Calculated properties

At the DFT (r2SCAN) level, orthorhombic cobalt phosphosulphide in Pca21 (remark: signs depend on the cell's orientation) shows a linear electrooptic coefficient r33 (electronic only) of -0.64 pm/V, a linear electrooptic coefficient r23 (electronic only) of 0.31 pm/V, a linear electrooptic coefficient r42 (electronic only) of 0.31 pm/V, a linear electrooptic coefficient r13 (electronic only) of 0.24 pm/V and a linear electrooptic coefficient r51 (electronic only) of 0.24 pm/V.
At the DFT (r2SCAN) level, monoclinic Cd2Si2AsP3 in C2 (remark: signs depend on the cell's orientation) shows a linear electrooptic coefficient r32 (electronic only) of -2.82 pm/V, a linear electrooptic coefficient r43 (electronic only) of -2.81 pm/V, a linear electrooptic coefficient r12 (electronic only) of 2.73 pm/V, a linear electrooptic coefficient r61 (electronic only) of 2.69 pm/V, a linear electrooptic coefficient r41 (electronic only) of -1.96 pm/V and a linear electrooptic coefficient r52 (electronic only) of -2.03 pm/V.